* rhombohedral Mn₃Fe₂ (R-3m, No. 166): r2SCAN meta-GGA energy above the convex hull 157 meV atom⁻¹, atomisation energy per atom 3.65 eV per atom, electronic DOS g(EF) 0.74 per eV per atom, band value of the electronic specific heat coefficient 8.70 mJ/(mol K²), mass density 6.80 g/cm^3
* Mg6Ag5 (Immm): r2SCAN meta-GGA energy above the convex hull 40 meV atom⁻¹, atomisation energy per atom 2.40 eV per atom, electronic DOS g(EF) 0.31 per eV per atom, band value of the electronic specific heat coefficient 8.1 mJ/(mol K²), mass density 5.38 g/cm^3
* tetragonal ZrTa₂Ru₃ (P4/mmm, No. 123): r2SCAN meta-GGA energy above the convex hull 46 meV atom⁻¹, atomisation energy per atom 7.23 eV per atom, electronic DOS g(EF) 0.65 per eV per atom, band value of the electronic specific heat coefficient 9.24 mJ/(mol K²), mass density 12.76 g/cm^3, energy of formation including the spin-orbit interaction -0.487 eV per atom
* hexagonal DyZnGa (P6₃/mmc, No. 194): r2SCAN meta-GGA energy above the convex hull 29 meV atom⁻¹, electronic DOS g(EF) 0.38 per eV per atom, band value of the electronic specific heat coefficient 2.73 mJ/(mol K²), mass density 8.29 g/cm^3
* tetragonal CaTi₂Pd₉ (P4/mmm, No. 123): r2SCAN meta-GGA energy above the convex hull 5 meV atom⁻¹, atomisation energy per atom 4.66 eV per atom, electronic DOS g(EF) 0.45 per eV per atom, band value of the electronic specific heat coefficient 12.8 mJ/(mol K²), mass density 9.76 g/cm^3
* hexagonal Zr₂Ir₃Al (P6₃/mmc, No. 194): r2SCAN meta-GGA energy above the convex hull 23 meV atom⁻¹, atomisation energy per atom 7.03 eV per atom, electronic DOS g(EF) 0.68 per eV per atom, band value of the electronic specific heat coefficient 9.60 mJ/(mol K²), mass density 13.16 g/cm^3, energy of formation including the spin-orbit interaction -0.978 eV per atom
* tetragonal Y₄Ag (I4/m, No. 87): r2SCAN meta-GGA energy above the convex hull 46 meV atom⁻¹, atomisation energy per atom 3.96 eV per atom, electronic DOS g(EF) 0.97 per eV per atom, band value of the electronic specific heat coefficient 11.40 mJ/(mol K²), mass density 5.18 g/cm^3
* tetragonal NiOBr (P4/nmm, No. 129): r2SCAN+U+rVV10 energy above the convex hull 165 meV atom⁻¹, electronic DOS g(EF) 0.31 per eV per atom, band value of the electronic specific heat coefficient 2.19 mJ/(mol K²), mass density 5.72 g/cm^3
* rhombohedral Ba₂PtCu (R3m, No. 160): r2SCAN+rVV10 energy above the convex hull 51 meV atom⁻¹, atomisation energy per atom 4.13 eV per atom, electronic DOS g(EF) 0.98 per eV per atom, band value of the electronic specific heat coefficient 9.28 mJ/(mol K²), mass density 6.17 g/cm^3, energy of formation including the spin-orbit interaction -0.428 eV per atom
* PuPb3 (Pm-3m): r2SCAN meta-GGA energy above the convex hull 0.0 meV atom⁻¹, atomisation energy per atom 3.28 eV per atom, electronic DOS g(EF) 1.18 per eV per atom, band value of the electronic specific heat coefficient 11.12 mJ/(mol K²), mass density 12.5 g/cm^3, energy of formation including the spin-orbit interaction -0.346 eV per atom; vs experiment: density 12.86 g/cm³ (probably ordered AuCu3 type, X-ray)
* tetragonal BaCu₄Ga₂ (I4/mcm, No. 140): r2SCAN meta-GGA energy above the convex hull 73 meV atom⁻¹, atomisation energy per atom 3.50 eV per atom, electronic DOS g(EF) 0.49 per eV per atom, band value of the electronic specific heat coefficient 8.05 mJ/(mol K²), mass density 7.38 g/cm^3
* rhombohedral La₃Rh₈In (R3m, No. 160): r2SCAN meta-GGA energy above the convex hull 52 meV atom⁻¹, atomisation energy per atom 5.39 eV per atom, electronic DOS g(EF) 0.95 per eV per atom, band value of the electronic specific heat coefficient 26.9 mJ/(mol K²), mass density 10.26 g/cm^3
* tetragonal VNiRh₆ (I4/mmm, No. 139): r2SCAN meta-GGA energy above the convex hull 27 meV atom⁻¹, atomisation energy per atom 5.44 eV per atom, electronic DOS g(EF) 1.11 per eV per atom, band value of the electronic specific heat coefficient 20.96 mJ/(mol K²), mass density 11.44 g/cm^3
* Bi3TeSe6 (P21/m): r2SCAN+rVV10 energy above the convex hull 69 meV atom⁻¹, atomisation energy per atom 2.90 eV per atom, electronic DOS g(EF) 0.05 per eV per atom, band value of the electronic specific heat coefficient 1.2 mJ/(mol K²), mass density 6.72 g/cm^3, energy of formation including the spin-orbit interaction -0.187 eV per atom
* rhombohedral CaY₂Pt₉ (R-3m, No. 166): r2SCAN meta-GGA energy above the convex hull 46 meV atom⁻¹, atomisation energy per atom 6.05 eV per atom, electronic DOS g(EF) 0.75 per eV per atom, band value of the electronic specific heat coefficient 21.2 mJ/(mol K²), mass density 14.85 g/cm^3, energy of formation including the spin-orbit interaction -0.912 eV per atom
* Ni5ZnB2 (Immm): r2SCAN meta-GGA energy above the convex hull 52 meV atom⁻¹, atomisation energy per atom 4.87 eV per atom, electronic DOS g(EF) 0.35 per eV per atom, band value of the electronic specific heat coefficient 6.48 mJ/(mol K²), mass density 7.94 g/cm^3
* tetragonal CaMgSb (I4/mmm, No. 139): r2SCAN+rVV10 energy above the convex hull 14 meV atom⁻¹, atomisation energy per atom 3.15 eV per atom, electronic DOS g(EF) 0.21 per eV per atom, band value of the electronic specific heat coefficient 1.47 mJ/(mol K²), mass density 3.90 g/cm^3, energy of formation including the spin-orbit interaction -0.873 eV per atom
* orthorhombic Ba₃Sr₇Ca₂ (Cmmm, No. 65): r2SCAN meta-GGA energy above the convex hull 60 meV atom⁻¹, atomisation energy per atom 1.86 eV per atom, electronic DOS g(EF) 0.83 per eV per atom, band value of the electronic specific heat coefficient 23.5 mJ/(mol K²), mass density 2.65 g/cm^3
* CaLaAu4Zn2 (P4/mmm): r2SCAN meta-GGA energy above the convex hull 141 meV atom⁻¹, atomisation energy per atom 3.38 eV per atom, electronic DOS g(EF) 0.46 per eV per atom, band value of the electronic specific heat coefficient 8.80 mJ/(mol K²), mass density 10.9 g/cm^3, energy of formation including the spin-orbit interaction -0.543 eV per atom
* LiAg2IrCl8 (P2/m): r2SCAN+rVV10 energy above the convex hull 11 meV atom⁻¹, atomisation energy per atom 3.07 eV per atom, electronic DOS g(EF) 0.56 per eV per atom, band value of the electronic specific heat coefficient 15.7 mJ/(mol K²), mass density 4.39 g/cm^3, energy of formation including the spin-orbit interaction -0.905 eV per atom
* monoclinic Sn₆As₂Te₃Se (C2/m, No. 12): r2SCAN+rVV10 energy above the convex hull 41 meV atom⁻¹, atomisation energy per atom 3.31 eV per atom, electronic DOS g(EF) 0.43 per eV per atom, band value of the electronic specific heat coefficient 12.1 mJ/(mol K²), mass density 6.61 g/cm^3, energy of formation including the spin-orbit interaction -0.203 eV per atom
* monoclinic Cu₅O₄(PO₄)₂ (P2₁/c, No. 14): r2SCAN meta-GGA energy above the convex hull 111 meV atom⁻¹, atomisation energy per atom 4.37 eV per atom, electronic DOS g(EF) 0.13 per eV per atom, band value of the electronic specific heat coefficient 5.9 mJ/(mol K²), mass density 4.68 g/cm^3
* monoclinic FeIr₂Zn (C2/m, No. 12): r2SCAN meta-GGA energy above the convex hull 87 meV atom⁻¹, atomisation energy per atom 5.25 eV per atom, electronic DOS g(EF) 0.54 per eV per atom, band value of the electronic specific heat coefficient 5.04 mJ/(mol K²), mass density 15.34 g/cm^3, energy of formation including the spin-orbit interaction -0.154 eV per atom
* Zr2Nb4Ge3C3 (C2/c): r2SCAN meta-GGA energy above the convex hull 37 meV atom⁻¹, atomisation energy per atom 6.66 eV per atom, electronic DOS g(EF) 0.48 per eV per atom, band value of the electronic specific heat coefficient 13.6 mJ/(mol K²), mass density 7.46 g/cm^3
* tetragonal Y₄PtZn₃ (P4/mmm, No. 123): r2SCAN meta-GGA energy above the convex hull 18 meV atom⁻¹, atomisation energy per atom 3.94 eV per atom, electronic DOS g(EF) 0.70 per eV per atom, band value of the electronic specific heat coefficient 13.28 mJ/(mol K²), mass density 6.98 g/cm^3, energy of formation including the spin-orbit interaction -0.614 eV per atom
* monoclinic PuSn₂I₆ (C2/m, No. 12): r2SCAN+rVV10 energy above the convex hull 89 meV atom⁻¹, atomisation energy per atom 2.95 eV per atom, electronic DOS g(EF) 0.14 per eV per atom, band value of the electronic specific heat coefficient 2.88 mJ/(mol K²), mass density 5.55 g/cm^3, energy of formation including the spin-orbit interaction -0.749 eV per atom
* Ca2Cu3Si (R-3m): r2SCAN meta-GGA energy above the convex hull 94 meV atom⁻¹, atomisation energy per atom 3.63 eV per atom, electronic DOS g(EF) 0.41 per eV per atom, band value of the electronic specific heat coefficient 5.76 mJ/(mol K²), mass density 4.87 g/cm^3
* rhombohedral ordered Hf₀.₅Zr₀.₅C (R-3m, No. 166): r2SCAN meta-GGA energy above the convex hull 2 meV atom⁻¹, atomisation energy per atom 7.86 eV per atom, electronic DOS g(EF) 0.12 per eV per atom, band value of the electronic specific heat coefficient 0.58 mJ/(mol K²), mass density 9.54 g/cm^3, energy of formation including the spin-orbit interaction -1.042 eV per atom
* tetragonal Sc₃As₂Te (I4/mmm, No. 139): r2SCAN meta-GGA energy above the convex hull 89 meV atom⁻¹, atomisation energy per atom 4.84 eV per atom, electronic DOS g(EF) 0.32 per eV per atom, band value of the electronic specific heat coefficient 4.50 mJ/(mol K²), mass density 5.15 g/cm^3, energy of formation including the spin-orbit interaction -1.484 eV per atom
* Mg2NiGa3 (Cmcm): r2SCAN meta-GGA energy above the convex hull 32 meV atom⁻¹, atomisation energy per atom 3.01 eV per atom, electronic DOS g(EF) 0.31 per eV per atom, band value of the electronic specific heat coefficient 4.44 mJ/(mol K²), mass density 5.53 g/cm^3
* Sr3Ti2TaO9 (P-3m1): r2SCAN+U energy above the convex hull 0.0 meV atom⁻¹, electronic DOS g(EF) 0.16 per eV per atom, band value of the electronic specific heat coefficient 5.7 mJ/(mol K²), mass density 6.10 g/cm^3, energy of formation including the spin-orbit interaction -3.421 eV per atom
* orthorhombic Sr₁₂Ag₅In (Immm, No. 71): r2SCAN meta-GGA energy above the convex hull 27 meV atom⁻¹, atomisation energy per atom 2.34 eV per atom, electronic DOS g(EF) 0.64 per eV per atom, band value of the electronic specific heat coefficient 27.2 mJ/(mol K²), mass density 4.13 g/cm^3